First-principles data

[r²SCAN+U] FeTi(PO₄)₂ (P1): elastic constant (C44) = 52.0 GPa, elastic constant (C55) = 46.7 GPa, elastic constant (C66) = 46.0 GPa, elastic constant (C14) = 7.2 GPa, elastic constant (C15) = -3.0 GPa, elastic constant (C16) = 0.8 GPa
[DFT-r2SCAN] Pd3Au5 (Cmmm): elastic constant (C11) = 188 GPa, elastic constant (C12) = 157 GPa, elastic constant (C13) = 159 GPa, elastic constant (C22) = 195 GPa, elastic constant (C23) = 139 GPa, elastic constant (C33) = 195 GPa